Computed values

We ran TM on Cr3Si-type Nb₃Si and found that its cell volume V (8 atoms) is 130.9 Å³. When RbNbO2S (space group P4mm) is calculated with r2SCAN+rVV10, the cell volume V is 97.60 Å³ and the number of formula units Z is 1.